Ca3BN3 (No. 123), Nd_Ca defect, 1a site, fractional coordinates 0, 0, 0, growth limit where the defect forms most readily by r2SCAN with HSE06 band edges (remark: further charges may be stable) -> formation energy in the +1 charge state with the Fermi level at the valence band maximum -1.05 eV
LiMg2RuH7 (P63/mmc), Zn on Li's site, in equilibrium with the phases into which the crystal would decompose by r2SCAN with HSE06 band edges -> formation energy in the +1 charge state with the Fermi level at the valence band maximum -1.67 eV, formation energy in the 0 charge state with the Fermi level at the valence band maximum 2.77 eV, formation energy in the -1 charge state with the Fermi level at the valence band maximum 5.80 eV
ordered Ba0.5Ca0.5O (No. 62), F_O defect, 4c position, (x, y, z) = (0.16, 0.25, 0.75), growth chemical potentials minimizing the defect's E_form by r2SCAN with HSE06 band edges (remark: further charges may be stable) -> formation energy in the +1 charge state with the Fermi level at the valence band maximum -3.02 eV
BiSiTe3 (No. 148), F_Te defect, under the most favorable growth conditions for the defect by r2SCAN+rVV10 with HSE06 band edges (remark: further charges may be stable) -> formation energy in the +1 charge state with the Fermi level at the valence band maximum 0.75 eV, formation energy in the -1 charge state with the Fermi level at the valence band maximum 2.93 eV
Sr2MgSb2 (strontium magnesium antimonide) (No. 36), H_i defect, under the most favorable growth conditions for the defect by r2SCAN+rVV10 with HSE06 band edges -> formation energy in the +1 charge state with the Fermi level at the valence band maximum 0.94 eV, formation energy in the -1 charge state with the Fermi level at the valence band maximum 2.06 eV
AgCu3O2 (R-3m), Cl on O's site, in the growth that favours it most by r2SCAN with HSE06 band edges (remark: further charges may be stable) -> formation energy in the +1 charge state with the Fermi level at the valence band maximum 0.68 eV, formation energy in the 0 charge state with the Fermi level at the valence band maximum 1.75 eV
ErBi2O4Cl (No. 123), V_Bi defect, under the most favorable growth conditions for the defect by r2SCAN with HSE06 band edges (remark: further charges may be stable) -> formation energy in the -3 charge state with the Fermi level at the valence band maximum 7.45 eV
X1-La2SiO5, Al_Si defect, under the most favorable growth conditions for the defect by r2SCAN with HSE06 band edges (remark: further charges may be stable) -> formation energy in the +1 charge state with the Fermi level at the valence band maximum 2.13 eV, formation energy in the 0 charge state with the Fermi level at the valence band maximum 1.73 eV, formation energy in the -1 charge state with the Fermi level at the valence band maximum 2.70 eV
Bi2(SeO3)3 (No. 14), Zr_Bi defect, Wyckoff site 4e at 0.33, 0.13, 0.69, growth conditions giving the lowest defect formation energy by r2SCAN with HSE06 band edges (remark: further charges may be stable) -> formation energy in the +1 charge state with the Fermi level at the valence band maximum -1.28 eV
double perovskite La2ZnTiO6, Zn_Ti defect, under the most favorable growth conditions for the defect by r2SCAN with HSE06 band edges -> formation energy in the -2 charge state with the Fermi level at the valence band maximum 4.38 eV
BaMgO2 (P4/nmm), O vacancy, site 2a at 0.75 0.25 0, in the growth that favours it most by r2SCAN with HSE06 band edges (remark: further charges may be stable) -> formation energy in the +2 charge state with the Fermi level at the valence band maximum -5.36 eV, formation energy in the +1 charge state with the Fermi level at the valence band maximum -2.44 eV, formation energy in the 0 charge state with the Fermi level at the valence band maximum 1.16 eV
MgBeSn2As4 (magnesium beryllium tin arsenide) (No. 82), V_Mg defect, under the most favorable growth conditions for the defect by r2SCAN+rVV10 with HSE06 band edges -> formation energy in the -2 charge state with the Fermi level at the valence band maximum 3.02 eV
BaCuSi2P3 (No. 11), V_P defect, Wyckoff position 4f (0.38, 0.55, 0.25), growth conditions most favorable for the defect by r2SCAN with HSE06 band edges -> formation energy in the +1 charge state with the Fermi level at the valence band maximum 1.17 eV
Lu3ScO6 (lutetium scandium oxide) (No. 148), Lu_i defect, under the most favorable growth conditions for the defect by r2SCAN with HSE06 band edges -> formation energy in the +3 charge state with the Fermi level at the valence band maximum -8.54 eV, formation energy in the +2 charge state with the Fermi level at the valence band maximum -4.78 eV, formation energy in the +1 charge state with the Fermi level at the valence band maximum -0.52 eV, formation energy in the 0 charge state with the Fermi level at the valence band maximum 4.88 eV, formation energy in the -1 charge state with the Fermi level at the valence band maximum 10.48 eV, formation energy in the -2 charge state with the Fermi level at the valence band maximum 17.38 eV
Ca2Ti3O8 (calcium titanium oxide) (No. 12), Ti_Ca defect, under the most favorable growth conditions for the defect by r2SCAN with HSE06 band edges (remark: further charges may be stable) -> formation energy in the +3 charge state with the Fermi level at the valence band maximum -7.59 eV, formation energy in the +2 charge state with the Fermi level at the valence band maximum -6.76 eV, formation energy in the +1 charge state with the Fermi level at the valence band maximum -3.15 eV
ordered AgIn0.5Ga0.5O2 (No. 164), Mg_Ga defect, equilibrated with the crystal's decomposition phases by r2SCAN with HSE06 band edges -> formation energy in the 0 charge state with the Fermi level at the valence band maximum 0.92 eV, formation energy in the -1 charge state with the Fermi level at the valence band maximum 1.09 eV